Crystal & Space group & System & Functional & Remark & Result \\
\hline
(0001)-oriented ordered HfAs$_{0.5}$P$_{0.5}$ surface & P6$_{3}$/mmc & - & r2SCAN meta-GGA & on (0001), with the saddle 0.49 eV below the gas & barrier to splitting gaseous NH3 in r2SCAN 0.00 eV \\
BaPdIrO6 & P312 & - & r2SCAN meta-GGA & - & energy above hull 11 meV/atom; cohesive energy 4.62 eV/atom; density 6.47 g/cm³; formation energy with spin-orbit coupling -1.264 eV/atom \\
(011)-oriented Y$_{3}$Rh surface & Pnma & - & r2SCAN meta-GGA & - & work function 3.0 eV \\
KZrVF$_{7}$ & Pnna & - & r2SCAN+U & - & mean spins with what they induce (V) 3 μB \\
Hf$_{2}$TaNi & P4/mmm & - & optB88-vdW & doubtful: it includes the strain energy of another functional's geometry & formation energy -0.2 eV/atom \\
Si4GeSn3 & Pmm2 & +1.6% biaxial strain in the (010) plane, other dimensions held & GFN1-xTB (tight binding) & without LO-TO splitting & highest zone-center phonon 451 cm-1 \\
NiZr$_{2}$N$_{2}$ & I4/mmm & - & r2SCAN meta-GGA & - & states at the Fermi level per eV per atom of its element (Ni 3d) 0.63; states at the Fermi level per eV per atom of its element (Zr 4d) 0.56; states at the Fermi level per eV per atom of its element (N 2p) 0.057 \\
LiNbO3-type ZnGeO3 & R3c & at 300 K & r2SCAN meta-GGA & - & lattice thermal conductivity (a) 10 W/(m K); lattice thermal conductivity (b) 10 W/(m K); lattice thermal conductivity (c) 11 W/(m K) \\